With PBEsol+DMFT, we obtain for HfV3CN3 (Amm2) a Sommerfeld coefficient of 15.608 mJ/(mol K²).
With PBEsol+DMFT, we obtain for Ga2NiHf6 (P-62m) (ε_[0001] = -1%, uniaxial) a Sommerfeld coefficient of 23.067 mJ/(mol K²).